Calculated properties

- rhombohedral Sr2CaMg9 (R-3m): r2SCAN shear modulus G 17.9 GPa, elastic modulus (E) 44.8 GPa, Poisson's ratio σ 0.25, density 2.07 g/cm³, bulk modulus 29.9 GPa, universal anisotropy index (5G_V/GR + KV/KR − 6) 0.10